Simulation summary

Formula; Space group; Theory; Cell volume [Å³]; Number of atoms in the cell
ErIS; Pmmn, no. 59; r2SCAN+rVV10; 198.1; 6